First-principles data

Compound, Space group, System, Functional, Result
CrGaNiO4, "Imma, orthorhombic", -, r²SCAN+U, elastic stiffness C11 336 GPa; elastic stiffness C12 137 GPa; elastic stiffness C13 169 GPa; elastic stiffness C22 342 GPa; elastic stiffness C23 161 GPa; elastic stiffness C33 309 GPa
manganese(II) selenate (MnSeO4), "Cmcm, orthorhombic", at 600 kelvin, r²SCAN+U, median mean free path Λ of thermal energy carriers 7.3 nm; median velocity of the phonons responsible for heat conduction 2.5 km/s; median phonon lifetime (heat-carrying modes) 2.8 ps